Simulation summary

At the DFT-PBE level, SiGe (P3m1) shows a unit cell volume of 131.8 Å³ and a number of formula units Z of 3. At the SevenNet-l3i5+D3(BJ) (machine-learned potential) level, hexagonal La₂O₃ (P-3m1) shows a unit cell volume of 81.06 Å³ and a number of atoms in the cell of 5. According to r2SCAN+rVV10, RhCd₈In₁₅Ge₈As₃₂ (P1) has a unit cell volume of 1681 Å³ and a number of atoms in the cell of 64. At the DFT-r2SCAN level, Tl₂MnF₆ (P-3m1) shows a unit cell volume (9 atoms) of 140.4 Å³. According to DFT-PBEsol, Re₈Ge (I4/mmm) has a unit cell volume of 264.1 Å³, a number of atoms in the cell of 18 and a volume per atom of 14.67 Å³. According to PBEsol0, Sr₄SbAs (Cmcm) has a unit cell volume of 820.0 Å³ and a number of formula units Z of 4. According to PET-OMat-S (machine-learned potential), Hf₂S (Cmcm) has a unit cell volume of 233.7 Å³ and a number of formula units Z of 4. At the DFT-PBE level, GeSiO₄ (C222₁) shows a unit cell volume of 365.2 Å³ and a number of formula units Z of 4. At the DFT-r2SCAN level, Li₂CdCl₄ (Cmmm) shows a unit cell volume of 291.1 Å³, a number of formula units Z of 2 and a volume per atom of 20.79 Å³. According to DFT-PBEsol, rocksalt CdSe has a unit cell volume of 179.4 Å³, a number of formula units Z of 4 and a volume per atom of 22.42 Å³. According to PET-OMat-S (machine-learned potential), CdMg₅S₆ (P3m1) has a unit cell volume of 283.2 Å³ and a number of formula units Z of 1. At the PET-MAD-S 1.6 (machine-learned potential) level, SrCa3N2F2 (R-3m) shows a unit cell volume (hexagonal axes) of 788.2 Å³, a number of atoms in the cell of 48 and a volume per atom of 16.42 Å³. According to r2SCAN+SOC, IrCu₂Al₄ (Cmmm) has a unit cell volume (Z = 2) of 200.5 Å³. According to HSE03, ordered HfTiAs₀.₅Sb₀.₅ (I4mm) has a unit cell volume (12 atoms) of 223.6 Å³ and a volume per atom of 18.63 Å³. At the r2SCAN+U level, NaFePdO₄ (P2/m) shows a unit cell volume of 86.17 Å³ and a number of formula units Z of 1. At the SevenNet-l3i5 (machine-learned potential) level, FeCoGa₂ (P4/mmm) shows a unit cell volume of 48.25 Å³ and a number of atoms in the cell of 4.